According to r2SCAN + spin-orbit coupling, La2AgP2O (C2/m) (remark: The undoped crystal's own electrons and holes change the coefficient by 10 μV/K or more up to 10¹⁹ per cm³ at 600 K and up to 10²⁰ at 900 K, and the second set's often at heavier doping and lower temperature too. Those values hang on the gap, and on giving electrons and holes the same relaxation time. r2SCAN usually makes a gap too narrow. HSE06 gives these bands a gap of 0.57 eV) has an undoped electrical conductivity over relaxation time along the third principal axis at room temperature of 0.00085 ×10¹⁸ per Ω m s, an undoped electrical conductivity over relaxation time along the third principal axis at 600 K of 0.052 ×10¹⁸ per Ω m s and an undoped electrical conductivity over relaxation time along the third principal axis at 900 K of 0.24 ×10¹⁸ per Ω m s.

At the DFT-r2SCAN level, Ag3AuO2 (silver gold oxide) (R-3m) shows a hole effective mass in the ab plane of 1.1 m_0 and a m*_h,∥c of 0.33 m_0.

At the r2SCAN+rVV10 level, C16H15BrN2O2 (Cc) shows a volume per atom of 9 Å³/atom.

According to r2SCAN+rVV10, CdIn4Sb4S (R3m) has a centre of gravity of the occupied Sb 5s states with respect to the Fermi energy of -9.45 eV, a Sb 5p electron count per atom (filled states) of 3.6, a centre of gravity of the occupied Sb 5p states with respect to the Fermi energy of -2.61 eV, a S 3p electron count per atom (filled states) of 5.0 and a centre of gravity of the occupied S 3p states with respect to the Fermi energy of -3.50 eV.

According to DFT-HSE06, a slab cut parallel to the (010) plane of Fe2P2O7 (~12 Å thick, outermost Fe replaced by Co) (remark: doubtful: this k-mesh is coarse for a metal) has an ionisation energy of 5.6 eV.

At the DFT-r2SCAN level, AcRuIrGe2 (actinium ruthenium iridium germanide) (I-4m2) shows an EFG V_zz (Ge) of 6.91 ×10²¹ V/m², an EFG asymmetry parameter η at the Ge site of 0.35, a modulus of the germanium nuclear quadrupole coupling e²Qq/h of 32.7 MHz and a highest-frequency Ge NQR line of 5.40 MHz.

According to DFT-r2SCAN, the Sr-Y-Pt-Ga compound Sr2YPt4Ga3 (P-4m2) has a plasma energy ħω_p of 3.76 eV, a r.m.s. Fermi speed of 4.59 ×10⁵ m/s, a product of resistivity and mean free path of 17.0 ×10⁻¹⁶ Ω m², a minimum plasma energy ħω_p of 2.43 eV, a ħω_p (max) of 4.27 eV and a ρ_0λ along the best axis of 13.4 ×10⁻¹⁶ Ω m².

According to r2SCAN+U, Cu2ZnB2O6 (P21/c) has a minimum boron–oxygen bond distance d_min of 1.33 Å, a minimum copper–oxygen bond distance d_min of 1.87 Å and a minimum zinc–oxygen bond distance d_min of 2.02 Å.

At the r2SCAN+rVV10 with HSE06 band edges level, cubic YIr2(100) on a defect chalcopyrite zinc aluminum selenide (100) substrate (remark: this method failed a lab check: a barrier's change between two metals on one substrate) shows an electron Schottky barrier of 1.16 eV and a hole Schottky barrier of 2.07 eV.

At the DD-RSH-CAM level, the point defect As(i) in Ba(AsF6)2 (P1) shows a (1+/3+) charge transition level above the VBM of 5.80 eV and a (1+/3+) charge transition level below the CBM of 7.27 eV.

According to PBEsol+DMFT at 600 K, Ag2NiO2 (silver nickel oxide) (C2/m) has a minimum of the magnetic-ion character at the VBM and at the CBM (DMFT, 0 if gapless or if the gap is set by a wide band) of 0.00 %.

According to DFT-PBEsol, ZnAsSe (P-3m1) has an elastic stiffness c11 of 82.71 GPa, an elastic stiffness c12 of 41.20 GPa, an elastic stiffness c13 of 9.60 GPa, an elastic stiffness c33 of 21.43 GPa and an elastic stiffness c44 of -3.20 GPa.

According to DFT-r2SCAN, the Sc-Mg-Au-Cd compound Sc2Mg2AuCd3 (P-4m2) has a free-carrier plasma energy without interband screening of 4.71 eV, a lowest principal unscreened plasma frequency of 4.47 eV, a lowest bulk plasmon energy of 10.26 eV, a localised surface plasmon Q factor (−ε_1/ε_2) for 633 nm light of 0.25, a solar absorptance of an opaque sample of 41 % and a luminous transmittance of a 10 nm thick film of 40 %.

According to DFT-HSE06, C on O's site in delafossite CuScO2 (R-3m) has a (1−/0) charge transition level above the VBM of 1.68 eV, a (1−/0) charge transition level below the CBM of 1.92 eV, a (2−/1−) charge transition level above the VBM of 2.26 eV and a (2−/1−) charge transition level below the CBM of 1.34 eV.

According to r2SCAN with HSE06 band edges, the point defect Cl(O) in α-Sr3(PO4)2 (Wyckoff 6c, x = 0, y = 0, z = 0.33) has an emission linewidth at room temperature for hole capture by the -1 charge state of 1.00 eV.

At the r2SCAN+rVV10 level, a film of silica(101) (P41212) on hexagonal perovskite Ba5Ta4O15(0001) shows a work of separation per unit area of 0.391 J m-2, a closest atomic contact across the interface of 2.51 Å and a dipole-induced potential shift at the interface of 2.08 eV.